With r²SCAN, we obtain for the sodium strontium phosphide NaSrP [Pnma] a unit-cell volume of 305.4 Å³ and a number of atoms in the cell of 12.